Computed values

compound; space group; functional; remark; magnetic moment per formula unit [μB]
BaGa₂I₆; R3, No. 146; r2SCAN+rVV10; -; 0.00
LiNbNi₂Bi₂; I4̄2d, No. 122; r2SCAN+rVV10; -; 0.00
Sb₉Te; P3̄m1, No. 164; r2SCAN+D4; -; 0.00
HgGaAlSiAs₄; I4̄, No. 82; HSE06 hybrid DFT; -; 0.00
Tc₃Rh; Pmm2, No. 25; r2SCAN meta-GGA; -; 0.00
LaPaN₂Se; P2/m, No. 10; r2SCAN+rVV10; -; 0.00
TlNi₈B₁₅O₃₂; P1, No. 1; r2SCAN+U; -; 0.00
CaCo4O5; R-3m; r2SCAN+U; -; 0.00
BaSi₄O₉; P6̄c2, No. 188; r2SCAN meta-GGA; -; 0.00
Cu₂Zn; P3̄m1, No. 164; rev-vdW-DF2; -; 0.00
Pd₃TeSe₃; R3m, No. 160; rev-vdW-DF2; -; 0.00
ReMoS₃Se; P3m1, No. 156; GGA-PBE; another spin order may be lower; 0.53
Ta₁₄Te₇Se₁₉; R3, No. 146; r2SCAN+rVV10; -; 0.05
Sr₂YSnN₃; P4₂/mcm, No. 132; r2SCAN meta-GGA; -; 0.00
Heusler Co₂TiSn; -; revPBE; -; 2.0
NiIrP₆; C2/m, No. 12; r2SCAN meta-GGA; -; 0.28
Ti₂Nb₂CN₃; R3̄m, No. 166; r2SCAN meta-GGA; -; 0.00
NdCo₄B₄; P4₂/n, No. 86; r2SCAN meta-GGA; "4f moments left out; the magnetic order is undecided"; 0.00
Cs₂NiCl₅; I4mm, No. 107; PBEsol+SOC; another spin order may be lower; 1.00
Ag₅O₂(PO₄)₂; P1̄, No. 2; r2SCAN meta-GGA; -; 0.00
TlNiUS3; Cmcm; r2SCAN meta-GGA; -; 1.00
TaWMo; Fmm2, No. 42; r2SCAN meta-GGA; -; 0.00
Fe₂AlB₂; Cmmm, No. 65; LDA (VWN); -; 1.97
Mn₁₃Ge₂I₂₄; P1̄, No. 2; r2SCAN+U+rVV10; the magnetic order is undecided; 23.00
K₂Cr₄O₁₃; Pc, No. 7; r2SCAN+U; -; 0.00
Rb3RhCl7; P4/mbm; r2SCAN+rVV10; -; 0.00
LaMgSbO; P4/nmm, No. 129; r2SCAN meta-GGA; -; 0.00
Co₂Cu₄Al; C2/m, No. 12; TM; another spin order may be lower; 2.14
FeB-type MnB; Pnma, No. 62; DFT-LDA; -; 1.92
Fe₅Co₂MnPtNi; Pm, No. 6; GGA-PBE; another spin order may be lower; 19.13
BaSmCuS₃; Cmcm, No. 63; r2SCANh; 4f moments left out; 0.00
Heusler Pd₂HfSn; -; r2SCAN meta-GGA; -; 0.00